Calculated properties

At the PBEsol+DMFT level, Hf3NbAl2 in P-3m1 shows an electronic heat capacity coefficient γ of 15.084 mJ/(mol K²).